ScSbO3 (Pnma) by r²SCAN -> unit cell volume 256.8 Å³, number of atoms in the cell 20
cubic cesium silver antimony chloride by PBEsol -> unit cell volume (Z = 4) 1182 Å³